Computed values

hafnium zirconium iridium boride HfZrIr₆B (#216) by r2SCAN -> volume of the unit cell (36 atoms) 525.0 Å³, volume per atom 14.58 Å³
Li₂Sr₂PSb (#187) by PET-OMat-S (machine-learned potential) -> volume of the unit cell 152.0 Å³, number of formula units Z 1
calcium gold antimonide Ca₄AuSb₃ (#43) by r2SCAN -> volume of the unit cell (Z = 8) 2088 Å³
Au2Al2SSe3 (C2) by r2SCAN -> volume of the unit cell (16 atoms) 378.2 Å³
silver aluminate (#160) by MACE-MPA-0 (machine-learned potential) -> volume of the unit cell (hexagonal axes) 134.5 Å³, number of formula units Z 3, volume per atom 11.21 Å³
In4B3N2As5 (R3m) by PBEsol -> volume of the unit cell (hexagonal axes, 42 atoms) 714.7 Å³
KP3 (P1) by r2SCAN -> volume of the unit cell (Z = 6) 695.5 Å³
B3GaAlSb5 (R3m) by r2SCAN -> volume of the unit cell (hexagonal axes, 30 atoms) 669.7 Å³
BaSnAsO (#186) by r2SCAN+rVV10 -> volume of the unit cell (Z = 2) 209.3 Å³
magnesium zinc oxide MgZn₂O₃ (#156) by PET-OMat-S (machine-learned potential) -> volume of the unit cell 148.2 Å³, number of atoms in the cell 12
sodium palladium sulfide NaPd₂S₃ (#164) by r2SCAN -> volume of the unit cell (Z = 2) 245.0 Å³, volume per atom 20.42 Å³
SiGe₇ (#156) by PBEsol -> volume of the unit cell 178.8 Å³, number of formula units Z 1
Ti₂CN (#59) by SevenNet-0 (machine-learned potential) -> volume of the unit cell 79.03 Å³, number of formula units Z 2, volume per atom 9.879 Å³
tantalum manganese cobalt boride Ta₂Mn₁₃Co₈B₆ (#225) by r2SCAN -> volume of the unit cell 1259 Å³, number of atoms in the cell 116
CsCl-type RhGa by MS-PBEl -> volume of the unit cell (Z = 1) 27.07 Å³
intermetallic BaCaAu₂ (#225) by r2SCAN -> volume of the unit cell 448.7 Å³, number of formula units Z 4, volume per atom 28.04 Å³